Computed values

## tetragonal Au2Zn (No. 139)
r²SCAN results
mean Au Bader volume: 18.9 Å3
mean Zn Bader volume: 10.9 Å3

## monoclinic BaAu4Sn (No. 12)
r²SCAN results
mean Ba Bader volume: 26.2 Å3
mean Au Bader volume: 24.0 Å3
mean Sn Bader volume: 22.6 Å3

## PuRe2SiC (Cmcm)
r²SCAN results
mean Pu Bader volume: 18.9 Å3
mean Re Bader volume: 17.2 Å3
mean Si Bader volume: 13.3 Å3
mean C Bader volume: 12.1 Å3

## orthorhombic NaVF3 (No. 62)
r²SCAN+U results
mean Na Bader volume: 8.1 Å3
mean V Bader volume: 10.3 Å3
mean F Bader volume: 14.1 Å3

## tetragonal Ti4NbRu5 (No. 123)
r²SCAN results
mean Ti Bader volume: 9.1 Å3
mean Nb Bader volume: 13.1 Å3
mean Ru Bader volume: 19.4 Å3

## Cs2PbBr2Cl4 (I4/mmm)
r²SCAN+rVV10 results
mean Cs Bader volume: 37.0 Å3
mean Pb Bader volume: 16.9 Å3
mean Br Bader volume: 36.5 Å3
mean Cl Bader volume: 32.2 Å3

## monoclinic BiVO3 (No. 14)
r²SCAN+U results
mean Bi Bader volume: 16.5 Å3
mean V Bader volume: 7.8 Å3
mean O Bader volume: 11.9 Å3

## orthorhombic Zr2AgAl (No. 47)
r²SCAN results
mean Zr Bader volume: 17.1 Å3
mean Ag Bader volume: 23.9 Å3
mean Al Bader volume: 19.9 Å3

## hexagonal V4SiC2P (No. 187)
r²SCAN results
mean V Bader volume: 8.5 Å3
mean Si Bader volume: 17.3 Å3
mean C Bader volume: 10.8 Å3
mean P Bader volume: 16.1 Å3

## Ni2SiO4 olivine
r²SCAN+U results
mean Ni Bader volume: 9.0 Å3
mean Si Bader volume: 2.9 Å3
mean O Bader volume: 12.5 Å3

## orthorhombic La6ZnAl5 (No. 65)
r²SCAN results
mean La Bader volume: 25.5 Å3
mean Zn Bader volume: 26.1 Å3
mean Al Bader volume: 30.5 Å3

## tetragonal CaRh2GaSi (No. 107)
r²SCAN results
mean Ca Bader volume: 13.3 Å3
mean Rh Bader volume: 20.8 Å3
mean Ga Bader volume: 16.9 Å3
mean Si Bader volume: 15.0 Å3

## triclinic Mn2FeRuN4 (No. 1)
r²SCAN results
mean Mn Bader volume: 9.4 Å3
mean Fe Bader volume: 9.5 Å3
mean Ru Bader volume: 13.7 Å3
mean N Bader volume: 11.3 Å3

## monoclinic Sc6GeSi2Se3 (No. 12)
r²SCAN results
mean Sc Bader volume: 11.4 Å3
mean Ge Bader volume: 30.2 Å3
mean Si Bader volume: 30.1 Å3
mean Se Bader volume: 29.8 Å3

## trigonal Y2AuGa3 (No. 156)
r²SCAN results
mean Y Bader volume: 15.9 Å3
mean Au Bader volume: 27.4 Å3
mean Ga Bader volume: 21.7 Å3

## monoclinic Rb2ZrCl4F2 (No. 12)
r²SCAN+rVV10 results
mean Rb Bader volume: 26.6 Å3
mean Zr Bader volume: 10.9 Å3
mean Cl Bader volume: 30.8 Å3
mean F Bader volume: 17.2 Å3

## cubic VMnFeIr (No. 216)
r²SCAN results
mean V Bader volume: 9.4 Å3
mean Mn Bader volume: 10.3 Å3
mean Fe Bader volume: 12.3 Å3
mean Ir Bader volume: 20.4 Å3

## trigonal TlFeF6 (No. 163)
r²SCAN+U results
mean Tl Bader volume: 14.8 Å3
mean Fe Bader volume: 7.2 Å3
mean F Bader volume: 14.6 Å3

## La2IrSi3 (Fmmm)
r²SCAN results
mean La Bader volume: 21.7 Å3
mean Ir Bader volume: 27.1 Å3
mean Si Bader volume: 20.2 Å3

## Ir2PdZn8 (Immm)
r²SCAN results
mean Ir Bader volume: 20.4 Å3
mean Pd Bader volume: 17.7 Å3
mean Zn Bader volume: 12.4 Å3

## tetragonal La5Al2Bi (No. 140)
r²SCAN results
mean La Bader volume: 29.5 Å3
mean Al Bader volume: 33.9 Å3
mean Bi Bader volume: 43.6 Å3

## monoclinic CsKC4N6 (No. 15)
r²SCAN results
mean Cs Bader volume: 37.8 Å3
mean K Bader volume: 21.1 Å3
mean C Bader volume: 7.7 Å3
mean N Bader volume: 21.1 Å3

## hexagonal Sc4ZnGeC2 (No. 187)
r²SCAN results
mean Sc Bader volume: 10.8 Å3
mean Zn Bader volume: 28.1 Å3
mean Ge Bader volume: 28.1 Å3
mean C Bader volume: 17.7 Å3

## tetragonal NaCdPSe4 (No. 82)
r²SCAN+rVV10 results
mean Na Bader volume: 10.3 Å3
mean Cd Bader volume: 21.9 Å3
mean P Bader volume: 15.5 Å3
mean Se Bader volume: 38.6 Å3

## trigonal SrHf(AsO4)2 (No. 147)
r²SCAN results
mean Sr Bader volume: 17.8 Å3
mean Hf Bader volume: 9.9 Å3
mean As Bader volume: 7.5 Å3
mean O Bader volume: 16.7 Å3

## rhombohedral Mg3Ag4 (No. 148)
r²SCAN results
mean Mg Bader volume: 6.2 Å3
mean Ag Bader volume: 26.6 Å3

## tetragonal MgPt2 (No. 141)
r²SCAN results
mean Mg Bader volume: 5.1 Å3
mean Pt Bader volume: 20.5 Å3

## orthorhombic GaNb2F11 (No. 72)
r²SCAN results
mean Ga Bader volume: 21.6 Å3
mean Nb Bader volume: 8.7 Å3
mean F Bader volume: 15.2 Å3

## orthorhombic YMg4Zn (No. 51)
r²SCAN results
mean Y Bader volume: 22.2 Å3
mean Mg Bader volume: 15.5 Å3
mean Zn Bader volume: 48.5 Å3

## cubic Y4AgAl12 (No. 229)
r²SCAN results
mean Y Bader volume: 16.2 Å3
mean Ag Bader volume: 29.5 Å3
mean Al Bader volume: 19.4 Å3

## rhombohedral In6SnBr8 (No. 148)
r²SCAN+rVV10 results
mean In Bader volume: 31.2 Å3
mean Sn Bader volume: 22.2 Å3
mean Br Bader volume: 37.4 Å3

## LaRhZn (P-62m)
r²SCAN results
mean La Bader volume: 21.4 Å3
mean Rh Bader volume: 23.6 Å3
mean Zn Bader volume: 17.0 Å3